Simulation summary

Calculations on Hf4BiAsP2 (space group P-6m2) with PBEsol yield a unit cell volume (Z = 1) of 155.8 Å³.
Calculations on AgCuCo2O4 (space group P-6m2) with HSE06 yield a cell volume V of 82.74 Å³ and a number of atoms in the cell of 8.
With PBEsol, we obtain for CsRbNiF6 (space group F-43m) a unit cell volume (Z = 4) of 649.9 Å³.
With GFN1-xTB (tight binding), we obtain for ordered Si0.5Ge0.5 (space group Cmc2_1) a unit-cell volume (8 atoms) of 185.3 Å³ and a volume per atom of 23.16 Å³.